Within r2SCAN + SOC, p-type carriers in AuBaP [P63/mmc] (remark: The undoped crystal's own electrons and holes change the coefficient by 10 μV/K or more up to 10²⁰ per cm³ at 300 K, up to 10²⁰ at 600 K and up to 10²⁰ at 900 K, and the second set's often at heavier doping and lower temperature too. Those values, of which some even have their sign reversed, hang on the overlap, and on giving electrons and holes the same relaxation time. r2SCAN can close a real gap) is found to have a thermopower at 600 K for a doping level of 1e+18 cm⁻³ of -35 μV/K, a thermopower at 600 K for a doping level of 1e+19 cm⁻³ of -33 μV/K, a thermopower at 600 K for a doping level of 1e+20 cm⁻³ of -14 μV/K and a thermopower at 600 K for a doping level of 1e+21 cm⁻³ of 49 μV/K.
Within DFT (r2SCAN), NiPd4Pt [P2/m] is found to have a density of states at the Fermi level with spin-orbit coupling of 1.10 per eV per atom.
Ba2IrNbO6 [Fm-3m] was studied in r2SCAN shifted to the HSE06 gap, where its photon energy hν at the 10 per micron onset of direct absorption equals 3.90 eV, its direct contribution to the absorption coefficient at 589 nm equals 0.00 per μm and its theoretical maximum power conversion efficiency of a 0.5 μm thick solar cell from direct absorption equals 1.2 %.
Al2Fe2PtRhTi2 [P-4m2] was studied in DFT (r2SCAN), where its d ln μ/d ln V of the magnetic moment μ equals 4.49 and its bulk modulus equals 174 GPa.
K2CoO2 [P21/c] was studied in r2SCAN+U, where its magnetic moment equals 0.00 μB/atom.
Within r2SCAN+rVV10 shifted to the HSE06 gap, Br6DyGd [C2] is found to have an index of refraction at 589 nm for light polarized perpendicular to the ab-plane of 1.85, a refractive index for 589 nm light polarised parallel to the a-axis of 1.88 and a refractive index n along [010] at λ = 589 nm of 1.89.
Within HSE06 + SOC, electron carriers in Cl5Pa [C2/c] (remark: The electrons are so heavy that they may hop rather than move in bands, which the calculation assumes) is found to have a thermopower at 300 K for a doping level of 1e+18 cm⁻³ of -816 μV/K, a thermopower at 300 K for a doping level of 1e+19 cm⁻³ of -618 μV/K, a thermopower at 300 K for a doping level of 1e+20 cm⁻³ of -419 μV/K and a thermopower at 300 K for a doping level of 1e+21 cm⁻³ of -213 μV/K.
Within r2SCAN+rVV10 shifted to the HSE06 gap, Ag2CuBrCl2 [Cmc21] is found to have a refractive index for 589 nm light polarised parallel to the a-axis of 2.15, a refractive index n along [010] at λ = 589 nm of 2.19 and a refractive index n_c at 589 nm of 2.36.
Within hybrid DFT (HSE06), HScSe [P-6m2] is found to have a theoretical band-gap energy of 1.47 eV.
Within DFT (PBEsol), wurtzite AlN [P63mc] is found to have a theoretical band-gap energy of 4.09 eV. In experiments on it, the band gap is 6.2 eV (wurtzite, 300 K, direct).
Within DFT (r2SCAN), GeScTb [I4/mmm] is found to have a bulk modulus K of 76 GPa.
Fd-3m ZnRh2O4(100) on Imma Zn2SnO4(001) [spinel (100)] was studied in r2SCAN+rVV10, where its work of separation per unit area equals 1.59 J/m2, its smallest cross-interface atomic separation equals 1.89 Å and its interfacial dipole equals 0.327 eV.
A Ru atom occupying a Ti lattice site (RuTi) in rhombohedral BaO3Ti was studied in r2SCAN with HSE06 band edges (remark: further charges may be stable), where its transition level (+3/+4) below E_c equals 3.50 eV, its triple donor level (+2/+3) below E_c equals 3.27 eV, its double donor level (+1/+2) above E_v equals 0.89 eV and its double donor level (+1/+2) below E_c equals 3.07 eV.
The H interstitial (H_i) in 3R-S2W was studied in r2SCAN+rVV10 with HSE06 band edges, where its full width at half maximum of the emission band at 300 K for hole capture at charge 0 equals 0.19 eV.
Within DFT (r2SCAN), the (001) surface of MnPt2Se6 [C2/m] is found to have a WF of 5.39 eV.
amorphous SiO2 on 4H-SiC was studied in dielectric-dependent PBE0 (remark: a learned potential made the glass), where its theoretical electronic band gap of the insulating layer equals 9.83 eV.
Within DFT (r2SCAN), Al8Cu4Np [I4/mmm] (remark: metallic, and in good metals electrons carry most of the heat) is found to have a bulk-to-shear modulus ratio of 1.47, a longitudinal sound velocity of 6.04 km/s, a transverse wave speed c_T of 3.61 km/s, an average elastic wave velocity v_m of 3.99 km/s, a Debye characteristic temperature of 482 K and a theoretical minimum κ_L of 1.2 W/m·K.
CaCoH6Li [F-43m] (+2% biaxial strain in the (110) plane) was studied in HSE06+BSE, where its 589 nm refractive index with excitonic contributions included equals 2.037.
Within DFT (r2SCAN), GaS2TeY4 [P2/m] is found to have a ρλ product along the least favorable axis of 35.9 ×10⁻¹⁶ Ω m².
Within r2SCAN+rVV10 with HSE06 band edges, a Sc self-interstitial (Sc_i) in PSScSe3 [P-1] (in the growth that favours it most) is found to have a formation energy (E_F = E_g/2) of 2.80 eV.
Within DFT (r2SCAN), Ag6Mg2Zn3 [C2/m] is found to have a D(E_F) of 0.28 per eV per atom.
Within DFT (r2SCAN), AsPZr2 [P63/mmc] is found to have a mean ε2 over 800–2500 nm (interband only, no Drude term) of 34.
Ra2PoSe2 [I4/mmm] was studied in r2SCAN shifted to the HSE06 gap + SOC, where its RI at 589 nm (polarization ⊥ c) equals 2.58 and its refractive index n_c at 589 nm equals 3.51.
Within DFT (r2SCAN), GaMgSn2Sr [I-4m2] is found to have a Sn 5p orbital occupancy per atom of 3.4 and a centroid of the occupied Sn 5p PDOS (E_F = 0) of -2.54 eV.
Within r2SCAN+rVV10, P4/nmm PbClF(001) on Fd-3m ZnGa2O4(100) is found to have a smallest cross-interface atomic separation of 2.38 Å and an interfacial dipole of -0.411 eV.
Within r2SCAN shifted to the HSE06 gap, Cd2F9SrTl3 [P-3m1] is found to have a photon energy hν at the 1 per micron onset of direct absorption of 5.43 eV, a theoretical absorption onset relative to the band gap of 0.06 eV, a photon energy hν at the 10 per micron onset of direct absorption of 5.59 eV, a direct contribution to the absorption coefficient at 589 nm of 0.00 per μm and a theoretical maximum power conversion efficiency of a 0.5 μm thick solar cell from direct absorption of 0.0 %.
Within hybrid DFT (HSE06), Br6GeK2Pb [R3] is found to have a theoretical band-gap energy of 2.38 eV.
Within HSE06 + SOC, AlSb/In0.875Ga0.125As0.875Sb0.125 on GaSb(001) is found to have an E_c(In0.875Ga0.125As0.875Sb0.125) - E_c(AlSb) of -1.366 eV, an E_v(AlSb) - E_v(In0.875Ga0.125As0.875Sb0.125) of 0.052 eV, a theoretical energy gap of AlSb of 1.456 eV and a theoretical energy gap of In0.875Ga0.125As0.875Sb0.125 of 0.143 eV.
Be6Fe5Ni2 [R-3m] was studied in DFT (PBEsol), where its site magnetic moment (max.) equals 1.68 Bohr magnetons, its saturation magnetic polarisation J_s equals 0.84 T, its absolute DOS spin polarization at E_F equals 18 % and its lowest energy among non-FM spin configurations, referenced to FM equals 15 meV per magnetic atom.
Within PBEsol+DMFT, fcc Pd is found to have a largest paramagnetic-state d-shell local moment at long times of 0.135 Bohr magnetons and a largest instantaneous d-shell moment m_inst of 0.734 Bohr magnetons.
Within r2SCAN+rVV10 with HSE06 band edges, skutterudite IrAs3(110) covered by zinc-blende AlSb(110) is found to have an E_v(AlSb) - E_v(IrAs3) of -0.62 eV and an E_c(AlSb) - E_c(IrAs3) of 0.21 eV.
Within r2SCAN with HSE06 band edges, a Ni atom occupying a Zr lattice site (NiZr) in MgN2Zr [I41/amd] (remark: further charges may be stable) is found to have an unpaired electron count at charge 0 of 0.00, an unpaired electron count at charge -1 of 1 and an unpaired electron count at charge -2 of 2.